First-principles data

r2SCAN gives FeBi2O6 [P4_2/mnm, No. 136] an atomic volume of 13 Å^3/atom.
r2SCAN gives GaTi3CN [P-3m1, No. 164] an atomic volume of 12 Å^3/atom.
r²SCAN+U predicts that CrBa3O6 [Cmc2_1, No. 36] has an atomic volume of 20 Å^3/atom.
PBEsol predicts that ZnCu2GeTe2Se2 [P1, No. 1] has an atomic volume of 24 Å^3/atom.